First-principles data

Calculations on PdNiGe (space group P4/nmm) (-1.5% biaxial strain in the (110) plane) with PBEsol yield a lowest optical phonon at the zone centre (negative if imaginary) of 97.35 cm⁻¹.